## ScZr₂TlC₂S₂ in R3m, #160
r²SCAN results
total spin moment per formula unit: 0.00 μB